{"compound": "amorphous Sc0.6Zr0.4O1.7 on SiGe", "method": "DFT (r2SCAN)", "remark": "a learned potential made the glass; this method failed its lab check", "density of the dielectric [g/cm^3]": 4.376, "relative permittivity of the insulating film at optical frequencies": 4.329}
{"compound": "a-Zr0.8Si0.2O2 in contact with GaN", "method": "DFT (r2SCAN)", "remark": "a learned potential made the glass", "density of the dielectric [g/cm^3]": 4.483, "relative permittivity of the insulating film at optical frequencies": 3.846}
{"compound": "a-Ca0.9Al0.1O1.05 in contact with GaN", "method": "DFT (r2SCAN)", "remark": "a learned potential made the glass", "density of the dielectric [g/cm^3]": 2.82, "relative permittivity of the insulating film at optical frequencies": 3.14}
{"compound": "amorphous Zr0.8Al0.2O1.16N0.5 on GaN", "method": "DFT (r2SCAN)", "remark": "a learned potential made the glass", "density of the dielectric [g/cm^3]": 5.010, "relative permittivity of the insulating film at optical frequencies": 5.148}
{"compound": "a-B0.7La0.3O1.09N0.27 in contact with GaN", "method": "DFT (r2SCAN)", "remark": "a learned potential made the glass", "density of the dielectric [g/cm^3]": 3.674, "relative permittivity of the insulating film at optical frequencies": 3.085}
{"compound": "a-Al0.7P0.3O1.31N0.33 in contact with GaN", "method": "DFT (r2SCAN)", "remark": "a learned potential made the glass", "density of the dielectric [g/cm^3]": 2.560, "relative permittivity of the insulating film at optical frequencies": 2.564}
{"compound": "amorphous Hf0.7Sc0.3O1.85 on GaN", "method": "DFT (r2SCAN)", "remark": "a learned potential made the glass", "density of the dielectric [g/cm^3]": 7.627, "relative permittivity of the insulating film at optical frequencies": 4.119}
{"compound": "a-B0.6Si0.4O1.46N0.16 in contact with 4H-SiC", "method": "DFT (r2SCAN)", "remark": "a learned potential made the glass", "density of the dielectric [g/cm^3]": 1.943, "relative permittivity of the insulating film at optical frequencies": 2.163}